Formula  Space group  System  Theory  Result
Mg2CdZnTe4  Amm2, orthorhombic  neutral Cd_Zn, 48-atom host supercell  HISS+SOC  calculated maximum gap around the Fermi energy 2.370 eV; calculated HOMO-LUMO energy gap ΔEHL 2.370 eV
YCrTeO6  P-31c, trigonal  Y vacancy (Va_Y) diffusion, ion charge: 3, path: the easiest that leads in all three directions  r²SCAN+U on a learned potential's paths  energy barrier for 3D migration 4.08 eV
zirconium molybdate  C2/m, monoclinic  Mo_i  HSE06  ZPL (h⁺ capture at q = +4) 2.24 eV; lattice relaxation energy for hole capture by the +4 charge state 1.65 eV; mean phonon energy Eph for capture of a hole by the +4 charge state 60 meV; S (Huang–Rhys, lower bound) for h⁺ capture at q = +4 27.3; classical nonradiative hole-trapping barrier (defect charge +4 before capture) 0.05 eV
Ta2V3Ge  R-3m, rhombohedral  -  r²SCAN  V quadrupolar coupling constant CQ (absolute value) 3.22 MHz; highest nuclear quadrupole resonance frequency of vanadium 0.682 MHz; main component Vzz of the EFG tensor at Ge -10.5 ×10²¹ V/m²; quadrupole asymmetry parameter for germanium 0.00; Ge quadrupolar coupling constant CQ (absolute value) 49.9 MHz; highest nuclear quadrupole resonance frequency of germanium 8.31 MHz